Simulation summary

formula, space group, system, theory, result
YScO3 (yttrium scandate), Ibca, scandium self-interstitial (Sc_i), "r²SCAN, against HSE06's band edges", donor ionization energy 1.04 eV; acceptor level above the VBM 4.88 eV; energy separation between the deepest defect level and the nearest band edge 1.61 eV
MoSrPO2, P4/mmm, under 4 GPa, mBEEF, electronic density of states near the Fermi level (within about 0.2 eV) 0.296 states/eV per atom